DFT results

Se$_{2}$S in P2$_{1}$, monoclinic by r2SCAN+rVV10 -> dν/dP of the highest-wavenumber mode 2.4 cm-1/GPa, mode Grüneisen parameter of the highest-frequency phonon 0.09, minimum mode Grüneisen parameter for frequencies at or above 50 cm-1 -0.33, bulk modulus (K) 13 GPa
CuTi$_{5}$Sb$_{3}$ in P6$_{3}$/mcm, hexagonal by DFT-r2SCAN -> dν/dP of the highest-wavenumber mode 4.8 cm-1/GPa, mode Grüneisen parameter of the highest-frequency phonon 2.01, minimum mode Grüneisen parameter for frequencies at or above 50 cm-1 0.9, bulk modulus (K) 128 GPa
aluminum titanium oxide AlTiO3 in P1 by r2SCAN+U -> dν/dP of the highest-wavenumber mode 4.4 cm-1/GPa, mode Grüneisen parameter of the highest-frequency phonon 1.36, minimum mode Grüneisen parameter for frequencies at or above 50 cm-1 1.07, bulk modulus (K) 226 GPa
Cu$_{2}$Ti in Cmcm, orthorhombic by DFT-r2SCAN -> dν/dP of the highest-wavenumber mode 3.3 cm-1/GPa, mode Grüneisen parameter of the highest-frequency phonon 1.82, minimum mode Grüneisen parameter for frequencies at or above 50 cm-1 1.1, bulk modulus (K) 149 GPa
Nb$_{3}$S$_{4}$ in P6$_{3}$/m, hexagonal by DFT-r2SCAN -> dν/dP of the highest-wavenumber mode 3.1 cm-1/GPa, mode Grüneisen parameter of the highest-frequency phonon 0.69, minimum mode Grüneisen parameter for frequencies at or above 50 cm-1 0.52, bulk modulus (K) 91 GPa
In$_{2}$Sr in P6$_{3}$/mmc, hexagonal by DFT-r2SCAN -> dν/dP of the highest-wavenumber mode 5.6 cm-1/GPa, mode Grüneisen parameter of the highest-frequency phonon 1.40, minimum mode Grüneisen parameter for frequencies at or above 50 cm-1 0.9, bulk modulus (K) 38 GPa
CaCoC$_{2}$O$_{6}$ in R$\bar{3}$, rhombohedral by r2SCAN+U -> dν/dP of the highest-wavenumber mode 4.9 cm-1/GPa, mode Grüneisen parameter of the highest-frequency phonon 0.34, minimum mode Grüneisen parameter for frequencies at or above 50 cm-1 -1.0, bulk modulus (K) 100 GPa
InScO$_{3}$ in R$\bar{3}$, rhombohedral by DFT-r2SCAN -> dν/dP of the highest-wavenumber mode 4.9 cm-1/GPa, mode Grüneisen parameter of the highest-frequency phonon 1.42, minimum mode Grüneisen parameter for frequencies at or above 50 cm-1 0.84, bulk modulus (K) 181 GPa
monoclinic Fe$_{3}$Se$_{4}$ by r2SCAN+rVV10 -> dν/dP of the highest-wavenumber mode 1.1 cm-1/GPa, mode Grüneisen parameter of the highest-frequency phonon 0.28, minimum mode Grüneisen parameter for frequencies at or above 50 cm-1 -0.1, bulk modulus (K) 59 GPa
CuLaO$_{2}$ in P6$_{3}$/mmc, hexagonal by DFT-r2SCAN -> dν/dP of the highest-wavenumber mode 7.5 cm-1/GPa, mode Grüneisen parameter of the highest-frequency phonon 1.13, minimum mode Grüneisen parameter for frequencies at or above 50 cm-1 -0.1, bulk modulus (K) 107 GPa; vs expt.: CuLaO2 (delafossite, R-3m): bulk modulus = 154 GPa (powder, 298 K, 3rd-order Birch-Murnaghan fit, high-pressure XRD)
PtMn$_{3}$ in P$\bar{4}$m2, tetragonal by DFT-r2SCAN -> dν/dP of the highest-wavenumber mode 3.2 cm-1/GPa, mode Grüneisen parameter of the highest-frequency phonon 1.53, minimum mode Grüneisen parameter for frequencies at or above 50 cm-1 1.53, bulk modulus (K) 121 GPa; vs expt.: PtMn3 (Pm-3m): bulk modulus = 111 GPa
As2SeS2 in P21/c by r2SCAN+rVV10 -> dν/dP of the highest-wavenumber mode 0.3 cm-1/GPa, mode Grüneisen parameter of the highest-frequency phonon 0.01, minimum mode Grüneisen parameter for frequencies at or above 50 cm-1 -0.23, bulk modulus (K) 16 GPa